DFT results

With DFT (r2SCAN), we obtain for KAuS (Cmcm) a volume of the unit cell of 330.3 Å³, a number of formula units Z of 4 and a volume per atom of 27.52 Å³.
With r2SCAN0, we obtain for AgPd(IO3)3 (P-1) a cell volume V (Z = 2) of 439.6 Å³.
With hybrid DFT (HSE06), we obtain for ZnCd2HgS3Se (Pm) a unit cell volume (8 atoms) of 199.7 Å³.
Calculations on Al (aluminium) with EAM (force field) yield a volume of the conventional unit cell of 66.43 Å³ and a number of atoms in the cell of 4.
Calculations on cubic FeGaPb (F-43m, No. 216) with vdW-DF-cx (remark: not the ground state) yield a cell volume V of 238.2 Å³ and a number of atoms in the cell of 12.
Calculations on orthorhombic ScSbO3 (Pnma, No. 62) with DFT (r2SCAN) yield a unit cell volume of 256.8 Å³, a number of atoms in the cell of 20 and a volume per atom of 12.84 Å³.
With DFT (r2SCAN), we obtain for monoclinic KNaCd2BiSb (Cm, No. 8) a volume of the unit cell (Z = 2) of 369.4 Å³.
With DFT (r2SCAN), we obtain for orthorhombic CaEuZr2O6 (Pmc21, No. 26) a volume of the conventional unit cell (20 atoms) of 266.0 Å³.
With MACE-MPA-0 (machine-learned potential), we obtain for K2Ag2CuPdS4 (Cm) (remark: doubtful: the cell's symmetry or starting geometry may have kept it from a lower structure) a unit-cell volume of 426.8 Å³ and a number of atoms in the cell of 20.
Calculations on tetragonal ordered Hf0.5Zr1.5P (I4mm, No. 107) with AM05 yield a volume of the conventional unit cell (12 atoms) of 212.0 Å³ and a volume per atom of 17.67 Å³.
Calculations on monoclinic Pb3ZrTiSnO9 (Cm, No. 8) with DFT-PBEsol yield a unit cell volume (30 atoms) of 406.7 Å³.
With SCAN, we obtain for Pd2InGa (Fm-3m) a conventional cell volume (16 atoms) of 254.2 Å³ and a volume per atom of 15.89 Å³.
Calculations on triclinic Al5InP2As3Sb (P1, No. 1) with DFT (r2SCAN) yield a unit cell volume of 286.5 Å³ and a number of formula units Z of 1.
With GFN1-xTB (tight binding), we obtain for In5P2As3 (C2) a conventional cell volume of 549.0 Å³ and a number of formula units Z of 2.
With r2SCAN+U, we obtain for monoclinic K2Mn3V8O17 (C2, No. 5) a volume of the unit cell (60 atoms) of 737.4 Å³ and a volume per atom of 12.29 Å³.
With rMS-RPBEl, we obtain for Cd2SeTe (P3m1) a conventional cell volume of 130.7 Å³, a number of atoms in the cell of 4 and a volume per atom of 32.69 Å³.
With DFT-PBEsol, we obtain for monoclinic Mg4Rh2IrAu (C2/m, No. 12) a volume of the conventional unit cell of 241.2 Å³ and a number of atoms in the cell of 16.
With DFT-PBEsol, we obtain for orthorhombic Pb2CdSSe2 (Imm2, No. 44) a conventional cell volume (12 atoms) of 305.0 Å³.
With DFT (r2SCAN), we obtain for hexagonal Ti4CuGaN2 (P-6m2, No. 187) a unit cell volume (Z = 1) of 101.1 Å³ and a volume per atom of 12.64 Å³.
With DFT (r2SCAN), we obtain for hexagonal ScB3O6 (P63/m, No. 176) a unit cell volume (20 atoms) of 258.2 Å³.
With r2SCAN+SOC, we obtain for monoclinic BaSr2Pb3S6 (C2/m, No. 12) a volume of the conventional unit cell of 675.3 Å³ and a number of atoms in the cell of 24.
Calculations on NbNiMo4 (Cmmm) with hybrid DFT (HSE06) yield a volume of the conventional unit cell (12 atoms) of 181.4 Å³.
With DFT-PBE, we obtain for trigonal Ba2MgF6 (P-3m1, No. 164) a unit cell volume of 155.2 Å³ and a number of atoms in the cell of 9.
With r2SCAN+U, we obtain for orthorhombic Mg4Mo3O12 (Pnma, No. 62) a cell volume of 931.0 Å³, a number of atoms in the cell of 76 and a volume per atom of 12.25 Å³.
Calculations on tetragonal Cs3Cu2Br6 (I4/mmm, No. 139) with DFT (r2SCAN) yield a unit cell volume (22 atoms) of 762.1 Å³.
With SevenNet-0 (machine-learned potential), we obtain for rhombohedral Ir6PbGe5 (R32, No. 155) a unit-cell volume (hexagonal axes) of 602.5 Å³ and a number of atoms in the cell of 36.
Calculations on tetragonal LuTaO4 (lutetium orthotantalate) (I41/amd, No. 141) with MACE-MPA-0 (machine-learned potential) yield a cell volume V (Z = 4) of 344.6 Å³.
With EAM (force field), we obtain for orthorhombic Fe5Ni (Cmmm, No. 65) a volume of the conventional unit cell (Z = 2) of 135.9 Å³.
Calculations on hexagonal VSn2 (P6222, No. 180) with DFT (r2SCAN) (remark: doubtful) yield a unit-cell volume of 177.3 Å³ and a number of atoms in the cell of 9.
With r2SCAN+D3, we obtain for Heusler Ru2TiSi a volume of the conventional unit cell of 208.8 Å³ and a number of formula units Z of 4.
With DFT (r2SCAN), we obtain for LiInSiO4 (Pnma) a unit cell volume of 308.8 Å³ and a number of atoms in the cell of 28.
With DFT (r2SCAN), we obtain for hexagonal Pr3Lu2Pt3 (P63/mcm, No. 193) a unit-cell volume of 402.1 Å³ and a number of formula units Z of 2.